{"compound": "MgMn5Se6", "space_group": "P-62m", "method": "PET-OMat-S (machine-learned potential)", "unit cell volume [Å³]": 292.9, "number of formula units Z": 1}